{"compound": "InAlSb2", "space_group": "P-4m2", "method": "r2SCAN's bands fitted to HSE06's (with spin-orbit coupling)", "band gap of the bands used, in HSE06 with spin-orbit coupling [eV]": 0.96}
{"compound": "Sc3 Zr8", "space_group": "C2/m, no. 12", "method": "DFT-r2SCAN", "resistivity times mean free path along worst axis [×10⁻¹⁶ Ω m²]": 15.0}
{"compound": "Co1 Cu1 Hf1 Zr1", "space_group": "Amm2, no. 38", "method": "DFT-r2SCAN", "net magnetic moment [μB per atom]": 0.00}
{"compound": "ZrTiMoSi metallic glass (atomic ratio Zr:Ti:Mo:Si = 45:20:6:29)", "method": "DFT-r2SCAN", "remark": "a learned potential made the glass; not converged", "thermopower at 300 K [μV/K]": 2.2}